PBEsol+SOC gives CrF4 (space group P2_1/c) (remark: other calculations of this phase find no net moment) a total spin moment per formula unit of 2.00 μB.
r²SCAN predicts that Ca5RhIn2 (space group I4/mcm) has a total spin moment per formula unit of 0.00 μB.
r²SCAN gives W2FeO6 (space group P4_2/mnm) a total spin moment per formula unit of 0.00 μB.
PBEsol+SOC gives Co5Ru4 (space group I4/mmm) (remark: doubtful; another spin order may be lower) a total spin moment per formula unit of 1.93 μB.
DFT-LDA predicts that AgNi6Ir (space group P4/mmm) (remark: another spin order may be lower) has a total spin moment per formula unit of 1.82 μB.
r²SCAN predicts that Na2CdO2 (space group C2) has a total spin moment per formula unit of 0.00 μB.
GGA-PBE predicts that FeTe (space group Cmcm) has a total spin moment per formula unit of 0.00 μB.
GGA-PBEsol gives Ti3LiO6 (space group Cm) a total spin moment per formula unit of 0.91 μB.
r2SCAN+rVV10 gives Ti4SrBa3O12 (space group I4mm) a total spin moment per formula unit of 0.00 μB.
GAM predicts that MnAl2SnO6 (space group R3) (remark: another spin order may be lower) has a total spin moment per formula unit of 5.0 μB.
optB88-vdW gives L10 PtMn (remark: in its own antiferromagnetic order) a total spin moment per formula unit of 0.00 μB.
r²SCAN gives CoZn3F8 (space group C2/m) (remark: another spin order may be lower) a total spin moment per formula unit of 3.0 μB.
r2SCAN+U predicts that FeTi4(PO4)6 (space group C2) has a total spin moment per formula unit of 4.00 μB.
r²SCAN predicts that FeZr2 (space group Pnma) has a total spin moment per formula unit of 0.00 μB.
r2SCAN+rVV10 predicts that GaSbO4 (space group P2_1/c) has a total spin moment per formula unit of 0.00 μB.
r2SCAN+rVV10 predicts that SnSF2 (space group P1) has a total spin moment per formula unit of 0.00 μB.